When lorándite TlAsS2 is calculated with revPBE+D3, the volume of the conventional unit cell (32 atoms) is 799.0 Å³.
We ran DFT (r2SCAN) on Ba2Ir3SbO12 [C2] and found that its unit cell volume is 509.8 Å³ and its number of formula units Z is 2.
When Ta3Nb3PdPt [R3] is calculated with DFT (r2SCAN), the unit cell volume (hexagonal axes, Z = 3) is 414.6 Å³.
When TeSe [C2] is calculated with DFT-LDA, the volume of the conventional unit cell (Z = 6) is 325.6 Å³.
We ran r²SCAN+rVV10 on LaInTe2 [R3m] and found that its unit-cell volume (hexagonal axes, 12 atoms) is 446.3 Å³ and its volume per atom is 37.19 Å³.
We ran SevenNet-0 (machine-learned potential) on LiNbO3-type zinc metastannate [R3c] and found that its unit cell volume (hexagonal axes, 30 atoms) is 352.5 Å³.
We ran optB86b-vdW on TaNbSe2Cl2 [Pmn21] and found that its volume of the unit cell is 249.8 Å³ and its number of atoms in the cell is 12.
We ran DFT (r2SCAN) on TlPbI3 [Cmcm] and found that its unit cell volume (Z = 4) is 844.9 Å³.
When InAu2Bi [Amm2] is calculated with DFT (PBEsol), the cell volume V (Z = 2) is 178.4 Å³ and the volume per atom is 22.30 Å³.
When ordered AlP0.5As0.5 [Ima2] is calculated with DFT (PBEsol), the volume of the conventional unit cell is 694.6 Å³ and the number of atoms in the cell is 32.
When MgBi2O6 [P42/mnm] is calculated with optB88-vdW, the unit-cell volume (18 atoms) is 242.1 Å³.
We ran DFT (r2SCAN) on Co2VGe [Fm-3m] and found that its unit cell volume is 187.5 Å³ and its number of atoms in the cell is 16.
When LiNa2BiCl6 [R3] is calculated with DFT (PBEsol), the unit cell volume (hexagonal axes) is 744.1 Å³ and the number of atoms in the cell is 30.
We ran DFT (r2SCAN) on Li6Ba8Zn2NF23 [I4/mmm] and found that its unit cell volume is 1053 Å³, its number of formula units Z is 2 and its volume per atom is 13.16 Å³.
We ran r²SCAN+rVV10 on YbBr2 (ytterbium(II) bromide) [P-3m1] and found that its volume of the conventional unit cell (3 atoms) is 94.17 Å³.
We ran DFT (PBEsol) on YLuCo6B4 [P6/mmm] and found that its volume of the unit cell (Z = 1) is 124.8 Å³.